Computed values

| formula | space group | case | theory | remark | result | experiment |
|---|---|---|---|---|---|---|
| FeSnSe3 | Cccm | - | r2SCAN+rVV10 | - | density 5.49 g/cm³; energy above competing phases 87 meV/atom; cohesive energy 3.64 eV/atom; states at Fermi level 0.23 per eV per atom | - |
| orthorhombic Zr4InGe7 | Pmm2 | - | r2SCAN meta-GGA | - | density 7.21 g/cm³; energy above competing phases 63 meV/atom; cohesive energy 4.91 eV/atom; states at Fermi level 0.18 per eV per atom | - |
| glassy Te-Ga-Sb (15 at.% Ga and 10 at.% Sb, balance Te) | - | - | a learned potential | - | density 5.658 g/cm³; number density 28.792 atoms/nm³; mean coordination 2.803 | - |
| MnP-type NiSi | Pnma | - | r2SCAN meta-GGA | - | density 6.06 g/cm³; energy above competing phases -29 meV/atom; cohesive energy 5.12 eV/atom; states at Fermi level 0.25 per eV per atom | density = 5.99 g/cm³ |
| glassy Te-Ge (35 at.% Ge, balance Te) | - | - | r2SCAN+rVV10 | a learned potential made the glass | density 5.44 g/cm³ | - |
| cubic Re4Ge3 | I-43d | - | r2SCAN meta-GGA | - | density 15.03 g/cm³; cohesive energy 5.41 eV/atom; states at Fermi level 0.735 per eV per atom | - |
| cubic Rb2NaCrF6 | Fm-3m | - | r2SCAN+U | - | density 4.04 g/cm³; energy above competing phases -57 meV/atom | - |
| α-Zr | P6_3/mmc | spin polarisation off | r2SCAN meta-GGA | - | density 6.45 g/cm³; cohesive energy 5.68 eV/atom; states at Fermi level 0.764 per eV per atom | Zr (P63/mmc): density = 6570 kg/m³ (300 K), cohesive energy = 6.34 eV per atom (sublimation enthalpy) |
| glassy Si-doped ZrO2 (23 cation % Si) | - | - | r2SCAN+rVV10 | a learned potential made the glass | density 4.712 g/cm³; Young's modulus 123.035 GPa; mean coordination of the cations 5.813; mean bond length 2.049 Å; formation energy -3.479 eV/atom | - |
| hexagonal HgTi3N2 | P6_3/mmc | - | r2SCAN meta-GGA | - | density 8.17 g/cm³; energy above competing phases 17 meV/atom; cohesive energy 5.42 eV/atom; states at Fermi level 0.26 per eV per atom | - |
| cubic ZrFeNi4 | F-43m | - | r2SCAN meta-GGA | - | density 8.42 g/cm³ | - |
| LaCrTeO6 | P-31c | - | r2SCAN+U | - | density 5.70 g/cm³; energy above competing phases -32 meV/atom | - |
| triclinic AgSiF6 | P-1 | - | DFT (PBEsol) | doubtful | density 4.142 g/cm³; lattice constant b 5.072 Å | - |
| monoclinic TaSe | P2_1/m | - | r2SCAN+rVV10 | - | density 10.53 g/cm³; energy above competing phases 65 meV/atom; cohesive energy 6.21 eV/atom; states at Fermi level 0.39 per eV per atom | - |
| monoclinic Li5TaO5 | C2/m | - | HSE06 hybrid DFT | - | density 4.620 g/cm³; mean distance to the nearest neighbour 1.953 Å; lattice constant a 9.728 Å; lattice constant b 3.984 Å; lattice constant c 5.789 Å; β of the conventional cell 108.7 ° | - |
| tetragonal Pt4Si | I4/m | - | r2SCAN meta-GGA | - | density 17.62 g/cm³; mean distance to the nearest neighbour 2.365 Å; lattice constant a 5.825 Å; lattice constant c 4.491 Å; mean distance from the Si site to its 12 nearest neighbours 2.798 Å | - |
| glassy niobium silicon hafnium oxide (Nb0.66Si0.21Hf0.13O2.33) | - | - | r2SCAN+rVV10 | a learned potential made the glass | density 4.287 g/cm³; Young's modulus 64.413 GPa; mean coordination of the cations 5.220; mean bond length 1.913 Å; formation energy -2.954 eV/atom | - |
| melt-quenched amorphous Mo-Ta-Ni (29 at.% Ta and 12 at.% Ni, balance Mo) | - | - | r2SCAN meta-GGA | a learned potential made the glass; some cells are partly ordered | density 12.0 g/cm³ | - |
| CsCl-type IrGa | Pm-3m | - | r2SCAN meta-GGA | - | density 15.69 g/cm³; energy above competing phases 11 meV/atom; cohesive energy 5.41 eV/atom; states at Fermi level 0.26 per eV per atom | - |
| monoclinic Ta2NiRh3 | C2 | - | DFT (PBEsol) | - | density 14.06 g/cm³; mean distance to the nearest neighbour 2.672 Å; lattice constant a 4.619 Å; lattice constant b 8.341 Å; lattice constant c 4.615 Å; β of the conventional cell 104.3 ° | - |
| monoclinic Sr2HfNbO6 | C2/m | - | r2SCAN meta-GGA | - | density 6.72 g/cm³; cohesive energy 6.67 eV/atom; states at Fermi level 0.271 per eV per atom | - |
| orthorhombic Ge4SbAs7 | Pmc2_1 | - | r2SCAN+rVV10 | - | density 5.27 g/cm³; energy above competing phases 2 meV/atom; cohesive energy 3.42 eV/atom | - |
| orthorhombic SrRu2O6 | Pnma | - | r2SCAN meta-GGA | - | density 5.78 g/cm³; energy above competing phases 20 meV/atom; cohesive energy 5.14 eV/atom | - |
| trigonal RbTlHg2Sb2 | P-3m1 | - | DFT (PBEsol) | - | density 7.828 g/cm³; mean distance to the nearest neighbour 3.097 Å; lattice constant a 4.842 Å; lattice constant c 9.763 Å; mean distance from the Rb site to its 12 nearest neighbours 3.887 Å | - |
| chalcopyrite MgSiP2 | I-42d | - | r2SCAN meta-GGA | - | density 2.28 g/cm³; energy above competing phases -77 meV/atom; cohesive energy 3.81 eV/atom | density = 2.29 g/cm³ (chalcopyrite, from lattice constants) |
| ZrMnCo4ZnSn | P4/mmm | - | r2SCAN meta-GGA | - | density 8.51 g/cm³; energy above competing phases 143 meV/atom; cohesive energy 4.19 eV/atom; states at Fermi level 0.38 per eV per atom | - |
| amorphous Fe60Ni21Zr19 | - | - | r2SCAN meta-GGA | a learned potential made the glass | density 7.69 g/cm³ | - |
| glassy hafnium tantalum silicon oxide (Hf0.65Ta0.26Si0.09O2.13) | - | - | r2SCAN+rVV10 | a learned potential made the glass | density 8.194 g/cm³; Young's modulus 112.320 GPa; mean coordination of the cations 5.926; mean bond length 2.042 Å; formation energy -3.442 eV/atom | - |
| glassy Te-Ge-Se (33 at.% Ge and 32 at.% Se, balance Te) | - | - | r2SCAN+rVV10 | a learned potential made the glass | density 4.90 g/cm³ | - |
| orthorhombic La2ScNiPt2C4 | Pmm2 | - | r2SCAN meta-GGA | - | density 8.34 g/cm³; energy above competing phases 131 meV/atom; cohesive energy 6.37 eV/atom; states at Fermi level 0.38 per eV per atom | - |
| Sc3TlN | Pm-3m | - | r2SCAN+rVV10 | - | density 6.71 g/cm³; energy above competing phases -113 meV/atom; cohesive energy 5.21 eV/atom; states at Fermi level 0.45 per eV per atom | - |
| orthorhombic Ir3Sn4 | Pnma | - | DFT (PBEsol) | - | density 12.90 g/cm³; energy above competing phases 114 meV/atom; states at Fermi level 0.18 per eV per atom | - |